Calculated properties

crystal	space group	theory	result
hexagonal Ti$_{2}$HfC$_{2}$As	P6$_{3}$/mmc, No. 194	r2SCAN	unit-cell volume (Z = 2) 156.4 Å³; volume per atom 13.03 Å³
monoclinic Si$_{2}$Se$_{3}$S	C2, No. 5	PBEsol	unit-cell volume 293.8 Å³; number of formula units Z 2
MgAgP	P4/nmm	MS2	unit-cell volume 104.1 Å³; number of formula units Z 2
triclinic Al$_{2}$In$_{2}$CaSrTe$_{5}$Se$_{3}$	P1, No. 1	r2SCAN	unit-cell volume 454.8 Å³; number of formula units Z 1; volume per atom 32.49 Å³
tetragonal Ru$_{8}$Ge	I4/mmm, No. 139	r2SCAN	unit-cell volume (18 atoms) 247.6 Å³
monoclinic In$_{2}$Au$_{3}$Ag$_{4}$	C2/m, No. 12	r2SCAN	unit-cell volume 328.5 Å³; number of atoms in the cell 18
YHfNi2	P4/mmm	LDA	unit-cell volume (Z = 1) 65.51 Å³; volume per atom 16.38 Å³
rhombohedral Ca$_{2}$InO$_{4}$H$_{3}$	R3m, No. 160	r2SCAN	unit-cell volume (hexagonal axes, Z = 3) 398.1 Å³
orthorhombic Pb$_{4}$NaRb$_{3}$	Cmcm, No. 63	r2SCAN	unit-cell volume 1340 Å³; number of formula units Z 4
orthorhombic TiSiO$_{4}$	Pmc2$_{1}$, No. 26	MACE-MPA-0 (machine-learned potential)	unit-cell volume 223.3 Å³; number of formula units Z 2
hexagonal Sr$_{7}$H$_{12}$F$_{2}$	P$\bar{6}$, No. 174	r2SCAN	unit-cell volume (Z = 1) 308.7 Å³; volume per atom 14.70 Å³
rhombohedral InCsBr$_{2}$	R$\bar{3}$m, No. 166	LAK	unit-cell volume (hexagonal axes) 524.0 Å³; number of atoms in the cell 12; volume per atom 43.67 Å³
rhombohedral PbBeAs$_{2}$	R3m, No. 160	PBE	unit-cell volume (hexagonal axes) 289.4 Å³; number of formula units Z 3; volume per atom 24.12 Å³
monoclinic CuCo$_{5}$	Cm, No. 8	EAM (force field)	unit-cell volume 134.8 Å³; number of formula units Z 2
thortveitite-type Co$_{2}$P$_{2}$O$_{7}$	-	optB88-vdW+U	unit-cell volume 240.5 Å³; number of atoms in the cell 22
sillimanite (Al2SiO5)	Pnma	r2SCAN	unit-cell volume (32 atoms) 332.2 Å³